PET-MAD-S 1.6 (machine-learned potential) gives orthorhombic niobium disilicide (Cmcm, orthorhombic) a cell volume V of 177.1 Å³ and a number of formula units Z of 4.